| Compound | Space group | Case | Theory | Remark | Energy of formation [eV] |
|---|---|---|---|---|---|
| rock salt SrS | - | neutral Sr self-interstitial (Srᵢ), S-rich limit, 32-atom supercell | r²SCAN+D3(BJ)-ATM | - | 9.73 |
| Fe₃Co | Cmmm | neutral Co-site vacancy (V_Co), Co-rich limit, 32-atom supercell | r2SCAN | - | 2.55 |
| NbNiSi₂ | P4/nmm | neutral Si-site vacancy (V_Si) (8-fold site), 32-atom supercell, elemental reference states | OFR2 | doubtful: it includes the strain energy of another functional's geometry | 2.35 |
| MnB | Cmcm | neutral B-site vacancy (V_B), boron-rich environment | r2SCAN | - | 2.19 |
| ordered Sn₀.₂₅Ge₀.₆₈₇₅Si₀.₀₆₂₅ | P3m1 | neutral Ge-site vacancy (V_Ge) (site 6 of 11), 48-atom supercell, elemental reference states | PET-MAD-S 1.6 (machine-learned potential) | - | 2.80 |
| BaTa₄O₆ | P4/mmm | neutral Ba-site vacancy (V_Ba), barium-rich environment | r2SCAN | - | 3.36 |
| Cd₂Zn₂S₃Se | P2 | neutral Se-site vacancy (V_Se), 32-atom supercell, elemental reference states | PET-OMat-S (machine-learned potential) | - | 2.67 |
| A15 V3Ir | Pm-3n | neutral Ir vacancy, Ir-rich | r2SCAN | - | 5.80 |
| CrFe2GaC | P4/mmm | neutral Ga-on-Fe antisite, 30-atom cell, from the pure elements | PET-OMat-S (machine-learned potential) | - | 1.78 |
| LaNiGeN | P4/nmm | neutral Ni-on-Ge antisite (Ni_Ge), 32-atom supercell, elemental reference states | LDA | doubtful: it includes the strain energy of another functional's geometry | 1.61 |
| Ti₂WMoS₈ | Imm2 | neutral S-site vacancy (V_S) (site 1 of 4), 24-atom supercell, elemental reference states | rVV10 | - | 3.38 |
| Hf₂MnIr | Fm3̄m | neutral Mn-site vacancy (V_Mn), 32-atom supercell, elemental reference states | MS-B86bl | doubtful: it includes the strain energy of another functional's geometry | 0.84 |
| V₂MoCr | P4/mmm | neutral vanadium-on-Mo antisite, 32-atom supercell, elemental reference states | N12 | doubtful: it includes the strain energy of another functional's geometry | 0.07 |
| ZrCuSi | Pnma | neutral Si-site vacancy (V_Si), silicon-rich environment | r2SCAN | - | 3.44 |
| ordered Sc₀.₆₂₅In₀.₃₇₅N | P2/m | neutral In-site vacancy (V_In) (site 2 of 2), 32-atom supercell, elemental reference states | PET-MAD-S 1.6 (machine-learned potential) | - | 5.17 |
| Nb₄VC₂N₃ | Amm2 | neutral Nb-site vacancy (v_Nb) (site 2 of 4), 50-atom supercell, elemental reference states | SCAN+rVV10 | doubtful: it includes the strain energy of another functional's geometry | 3.23 |
| Al₁₈AsN₁₇ | Fmm2 | neutral N-site vacancy (V_N), nitrogen-rich environment | r2SCAN | - | 5.08 |
| Cs₂SnSe₂S | C2/m | neutral Cs-site vacancy (V_Cs), 4i site at (0.3, 0, 0.18), Cs-rich conditions | r²SCAN+rVV10 | - | 4.35 |
| famatinite-type In₀.₂₅Ga₀.₇₅P | I4̄2m | neutral P-on-Ga antisite (P_Ga) (site 1 of 2), 32-atom supercell, elemental reference states | HSE06 | doubtful: it includes the strain energy of another functional's geometry | 3.25 |
| Rb₄HCl₂Br | P2/m | neutral Cl-site vacancy (V_Cl) (site 2 of 2), 32-atom supercell, elemental reference states | r2SCAN | - | 4.75 |
| SrCaSSe | R3m | neutral Se vacancy, 28-atom cell, from the pure elements | LDA | doubtful: it includes the strain energy of another functional's geometry | 4.77 |
| Ti4TaAl5 | P2/m | neutral Al vacancy (site 1 of 3), 30-atom cell, from the pure elements | HSE06 | doubtful: it includes the strain energy of another functional's geometry | 3.26 |
| Ti4SnBiN2 | P-6m2 | neutral N vacancy, 32-atom cell, from the pure elements | PBEsol | - | 4.55 |
| Ge₃Si₄C₃ | Cm | neutral Si-site vacancy (V_Si) (next to 3 Ge and 1 Si), 30-atom supercell, elemental reference states | r2SCAN | - | 0.99 |
| Cd₃Hg₃S₄Te₂ | P3m1 | neutral Hg-site vacancy (V_Hg) (site 3 of 3), 48-atom supercell, elemental reference states | r2SCAN | - | 0.97 |
| W3MoC2 | P2/m | neutral C vacancy (site 2 of 4), 36-atom cell, from the pure elements | PET-OMat-S (machine-learned potential) | - | 0.60 |
| Tl2Te2O5 | P21/c | neutral Tl vacancy, site 4e at 0.27 0.55 0.01, Tl-rich | r²SCAN+rVV10 | - | 2.39 |
| ordered Sn₀.₁₈₇₅Si₀.₈₁₂₅ | R3m | neutral Sn-site vacancy (V_Sn) (site 2 of 3), Si-rich limit, 48-atom supercell | SevenNet-0 (machine-learned potential) | - | 1.91 |
| W₃Rh₅ | Amm2 | neutral Rh-site vacancy (V_Rh) (site 3 of 3), W-rich limit, 32-atom supercell | PBEsol | - | 3.05 |
| BaIrO₃ | C2/c | neutral Ba-site vacancy (V_Ba), Wyckoff site 8f, x = 0.01, y = 0.33, z = 0.59, Ba-rich chemical potential | r2SCAN | - | 6.46 |
| MgTa3Fe8 | P3m1 | neutral Ta vacancy (next to 12 Fe, 3 Mg and 1 Ta), 36-atom cell, from the pure elements | r2SCAN | - | 3.65 |
| Bi₄Sb₂SeTe₈ | P3m1 | neutral Sb self-interstitial (Sbᵢ), 45-atom supercell, elemental reference states | rVV10 | - | 2.11 |